Within r²SCAN, FrTl(SO4)2 in #148 is found to have a distance to the convex hull of 0.0 meV/atom, a mass density of 5.13 g cm⁻³ and an energy of formation including the spin-orbit interaction of -1.495 eV per atom. Within r2SCAN+U+rVV10, V2IBr3 in #12 is found to have an E_form of -1.09 eV per atom. NiPt3Sn intermetallic in #62 was studied in r²SCAN, where its (ρλ)_max (worst transport axis) equals 26.0 ×10⁻¹⁶ Ω m² and its spin polarization of the current equals 55 %. A statistically disordered mixed crystal of Cu0.1Ag0.9GaTe2 in #122 was studied in r2SCAN+rVV10, where its mixing enthalpy equals 2.5 meV/atom, its mixing enthalpy interaction parameter equals 0.111 eV per shared site, its mass density equals 5.97 g cm⁻³ and its relative excess volume V^E/V_Vegard equals 0.0 %. Within PET-OMat-S (machine-learned potential), the cadmium lanthanum sulfide Cd2LaS3 in #164 (remark: doubtful: it relaxed to a cell whose proportions differ from the given one's by over 8%) is found to have a cell volume per atom of 24.6 Å3/atom. A 2D slab of gold iodide AuI in #12 (1 layer) was studied in rVV10, where its cleavage energy equals 0.28 J m⁻². La2MgBi in P4/mmm was studied in r2SCAN+rVV10, where its unscreened intraband plasma energy equals 2.53 eV, its lowest of the three principal unscreened plasma energies equals 1.87 eV, its energy of the lowest-lying plasmon equals 11.32 eV, its absorptance averaged over the solar spectrum in the opaque limit equals 48 %, its luminous transmittance T_lum for a 10 nm thin film equals 20 % and its energy width ΔE of the hyperbolic window equals 0.00 eV. Within r²SCAN, Zn2SnGeP4 in #82 (+1.2% shear strain between [100] and [001]) is found to have a lowest ω_opt(Γ) (< 0 if imaginary) of 93.12 cm⁻¹, an average high-frequency dielectric constant of 10.57 and a n_avg (long-wavelength limit, mean over directions) of 3.252. Within r2SCAN+rVV10, Cd2TeS in #156 is found to have a K_0 of 50 GPa. Ba2In2Bi2As in C2/m was studied in r2SCAN+rVV10, where its unscreened intraband plasma energy equals 4.45 eV, its lowest of the three principal unscreened plasma energies equals 1.04 eV, its energy of the lowest-lying plasmon equals 10.39 eV, its absorptance averaged over the solar spectrum in the opaque limit equals 44 %, its luminous transmittance T_lum for a 10 nm thin film equals 37 % and its energy width ΔE of the hyperbolic window equals 1.13 eV. Within r2SCAN+rVV10, Ho5Sb3 in P63/mcm is found to have a PDOS(E_F) of holmium 5d orbitals per eV per atom of Ho of 0.94, a PDOS(E_F) of antimony 5s orbitals per eV per atom of Sb of 0.007 and a PDOS(E_F) of antimony 5p orbitals per eV per atom of Sb of 0.090. Within r2SCAN+U+rVV10, the rubidium tungsten chloride RbWCl6 in #15 is found to have a Bader partial charge averaged over Rb sites of 0.89 e, a Bader partial charge averaged over W sites of 2.38 e and a Bader partial charge averaged over Cl sites of -0.55 e. TiMoPt2 in Pmma was studied in r²SCAN, where its E_form equals -0.70 eV per atom. Within r2SCAN+rVV10, the calcium tin sulfide Ca2Sn2S5 in #36 is found to have an electron DOS mass m_de of 1.0 m_e, an electron effective density of states (Nc) at room temperature of 2.5e+19 per cm³, a gap to the next-higher conduction band of 0.18 eV, an effective mass of a hole (m*_h) of 2.2 m_e, a DOS effective mass m*_DOS (holes) of 4.8 m_e and a N_V (300 K) of 2.6e+20 per cm³. the manganese tantalum vanadium oxide MnTaV2O8 in #65 was studied in r2SCAN+U, where its magnetisation μ_0M equals 0.56 T. the chromium palladium nitride Cr3PdN in #115 was studied in r²SCAN, where its shear elastic modulus equals 80.5 GPa, its elastic modulus (E) equals 204 GPa, its Poisson's ratio ν equals 0.27, its mass density equals 7.31 g cm⁻³, its bulk modulus (K) equals 148 GPa and its Ranganathan–Ostoja-Starzewski anisotropy index equals 0.07.